DFT results

rSCAN run on MnAuLi (I4mm) finished: density of electronic states g(E) within roughly 0.2 eV on either side of the Fermi level = 0.312 states/eV per atom, Fermi-surface average of v_F = 7.034 10⁵ m/s, spin polarization near the Fermi level = -13.78 %, largest atomic spin magnetic moment = 3.991 μB
DFT-LDA run on (010) Co₆GaAl₅ surface (Cmmm), film thickness 18.0 Å finished: density of electronic states g(E) within roughly 0.2 eV on either side of the Fermi level = 0.504 states/eV per atom
DFT (PBEsol) run on (100) Pd₈As₂P surface (C2/m), film thickness 20.2 Å finished: density of electronic states g(E) within roughly 0.2 eV on either side of the Fermi level = 0.419 states/eV per atom
DFT (PBEsol) run on Sc₂CoRh₃Sn₂ (Fmmm), +1.5% [100] uniaxial strain finished: density of electronic states g(E) within roughly 0.2 eV on either side of the Fermi level = 0.569 states/eV per atom, E_strain = 0.966 meV/atom, uniaxial stress (tension positive) = 1.616 GPa
PBEsol+SOC run on CrNi6Si (P4/mmm) finished: density of electronic states g(E) within roughly 0.2 eV on either side of the Fermi level = 0.947 states/eV per atom, largest atomic spin magnetic moment = 1.753 μB, maximum on-site orbital magnetic moment (absolute value) = 0.006 μB
HSE06 hybrid DFT run on Cu₂Ag₆In (Immm) finished: density of electronic states g(E) within roughly 0.2 eV on either side of the Fermi level = 0.260 states/eV per atom
DFT (PBEsol) run on YZnIn (Imm2) finished: density of electronic states g(E) within roughly 0.2 eV on either side of the Fermi level = 0.534 states/eV per atom
DFT-LDA run on Ta2N (P-31m), +1.2% uniaxial strain along [1-100] finished: density of electronic states g(E) within roughly 0.2 eV on either side of the Fermi level = 0.362 states/eV per atom
WC run on ZnSc₂Zr (P4/mmm) finished: density of electronic states g(E) within roughly 0.2 eV on either side of the Fermi level = 1.059 states/eV per atom, Fermi-surface average of v_F = 2.254 10⁵ m/s
HSE06 hybrid DFT run on SrMgZnGa₂ (I-4m2), (110) plane strained biaxially by +1.5% finished: density of electronic states g(E) within roughly 0.2 eV on either side of the Fermi level = 0.409 states/eV per atom, E_strain = 3.170 meV/atom, mean biaxial stress (tension positive) = 1.346 GPa
HSE06 hybrid DFT run on BaSrCo3O5 (Amm2) (remark: doubtful: the cell isn't fully relaxed) finished: density of electronic states g(E) within roughly 0.2 eV on either side of the Fermi level = 0.074 states/eV per atom, spin polarization near the Fermi level = -37.91 %, largest atomic spin magnetic moment = 2.629 μB
r2SCAN+SOC run on (100) TiVW surface (P4/nmm), film thickness 7.7 Å finished: density of electronic states g(E) within roughly 0.2 eV on either side of the Fermi level = 0.950 states/eV per atom